## Mn₆SiGeC₂ in I-42m, +3% biaxial strain in the (001) plane
LDA results
calculated band gap: 0.00 eV